We ran r2SCAN+rVV10 on 1T-Gd2CCl2 and found that its mean Bader basin volume (Gd) is 16.4 Å³, its mean Bader basin volume (C) is 19.8 Å³ and its mean Bader basin volume (Cl) is 29.7 Å³. We ran DFT-r2SCAN on WNi4Pt3 in C2/m and found that its mean Bader basin volume (W) is 13.0 Å³, its mean Bader basin volume (Ni) is 10.2 Å³ and its mean Bader basin volume (Pt) is 16.5 Å³. When Zr2Pt2GaSb in I-42d is calculated with DFT-r2SCAN, the mean Bader basin volume (Zr) is 14.5 Å³, the mean Bader basin volume (Pt) is 26.3 Å³, the mean Bader basin volume (Ga) is 17.7 Å³ and the mean Bader basin volume (Sb) is 24.9 Å³. When FeAsTe in P21/c is calculated with DFT-r2SCAN, the mean Bader basin volume (Fe) is 11.3 Å³, the mean Bader basin volume (As) is 18.6 Å³ and the mean Bader basin volume (Te) is 23.8 Å³. We ran DFT-r2SCAN on cubic RbPbF3 and found that its mean Bader basin volume (Rb) is 30.8 Å³, its mean Bader basin volume (Pb) is 21.1 Å³ and its mean Bader basin volume (F) is 19.3 Å³. We ran DFT-r2SCAN on Sr2PdPt4Ge3 in P-4m2 and found that its mean Bader basin volume (Sr) is 17.4 Å³, its mean Bader basin volume (Pd) is 18.7 Å³, its mean Bader basin volume (Pt) is 23.7 Å³ and its mean Bader basin volume (Ge) is 16.2 Å³. We ran DFT-r2SCAN on Zr3CBi in Cmcm and found that its mean Bader basin volume (Zr) is 16.5 Å³, its mean Bader basin volume (C) is 15.7 Å³ and its mean Bader basin volume (Bi) is 32.5 Å³. We ran r2SCAN+rVV10 on GaSiS3 in P-31m and found that its mean Bader basin volume (Ga) is 10.9 Å³, its mean Bader basin volume (Si) is 6.8 Å³ and its mean Bader basin volume (S) is 26.9 Å³. We ran DFT-r2SCAN on Ca3Rh2Zn4 in C2/m and found that its mean Bader basin volume (Ca) is 14.2 Å³, its mean Bader basin volume (Rh) is 26.4 Å³ and its mean Bader basin volume (Zn) is 21.9 Å³. When Fe4Ru8Ga3Ge in R-3m is calculated with DFT-r2SCAN, the mean Bader basin volume (Fe) is 9.9 Å³, the mean Bader basin volume (Ru) is 15.8 Å³, the mean Bader basin volume (Ga) is 10.9 Å³ and the mean Bader basin volume (Ge) is 12.2 Å³. We ran r2SCAN+rVV10 on PdNpBr6 in C2/m and found that its mean Bader basin volume (Pd) is 18.3 Å³, its mean Bader basin volume (Np) is 19.7 Å³ and its mean Bader basin volume (Br) is 35.2 Å³. We ran r2SCAN+U on EuFe2(SeO3)4 in P2/m and found that its mean Bader basin volume (Eu) is 17.3 Å³, its mean Bader basin volume (Fe) is 8.0 Å³, its mean Bader basin volume (Se) is 14.7 Å³ and its mean Bader basin volume (O) is 14.6 Å³.